Computed values

rhombohedral RbRhS2 in R-3m, #166 by WC -> unit-cell volume (hexagonal axes, 12 atoms) 247.0 Å³